Ag5AsSe4 [P1] by HSE06 + SOC → intrinsic Seebeck coefficient at 900 K -442 μV/K
Cu3Te8V4 [R3m] by HSE06 → calculated E_gap 0.00 eV
rock-salt europium telluride by revPBE+D3 → bulk modulus B 38 GPa; vs measured: bulk modulus = 40 GPa (298 K)
LaPdGa2Si [Imm2] by r2SCAN → ΔHf -0.78 eV/atom
PbS4Sr3 [Pm-3m] by MVS → effective mass of electrons 0.20 m0
sulfur dioxide [P2_1] by LDA → calculated E_gap 2.73 eV
tantalum diboride [I4_1/amd] by r2SCAN → unscreened Drude plasma energy 8.92 eV, minimum principal-axis bare plasma energy ħω_p,min 8.48 eV, localised surface plasmon Q factor (−ε1/ε2) for 633 nm light 1.3, solar absorptance at zero transmittance 20 %, T_vis of a 10 nm film 23 %, spectral width of the indefinite-permittivity range 0.00 eV
orthorhombic GeSe (001) with a cubic GaSb (110) overlayer by r2SCAN+rVV10 → interfacial work of separation 0.384 J/m2, minimum distance across the interface d_min 2.49 Å, potential step due to the interface dipole -0.0790 eV
CaO6RhTe [P312] by r2SCAN → phonon free energy at 50 K 71 meV/atom, phonon free energy at 100 K 70 meV/atom, phonon free energy at 200 K 62 meV/atom, phonon free energy at 298 K 48 meV/atom, phonon free energy at 600 K -32 meV/atom, phonon free energy at 1000 K -193 meV/atom
a-Te67Si17Se16 by r2SCAN with HSE06's shift (remark: a learned potential made the glass) → index of refraction at 1550 nm 3.738
ZrPtCuIn [F-43m] by r2SCAN → reflectance dip wavelength 420 nm, dip reflectance 43 %
Ir4MgSi3Y2 [P-4m2] by r2SCAN → elastic stiffness C11 223 GPa, elastic stiffness C12 167 GPa, elastic stiffness C13 134 GPa, elastic stiffness C33 224 GPa, elastic stiffness C44 56.5 GPa, elastic stiffness C66 85.5 GPa